Calculations on orthorhombic La3 Ni1 (Pnma, #62) with DFT-r2SCAN yield a logarithmic average phonon frequency ω_log in r2SCAN of 6.5 meV, a London magnetic penetration depth of the defect-free crystal from r2SCAN of 132 nm, a ξ_clean (r²SCAN) of 40 nm, a superconducting gap variation over the Fermi surface (r2SCAN) of 23 % and a λ⟨ω²⟩ (r2SCAN) of 56 meV².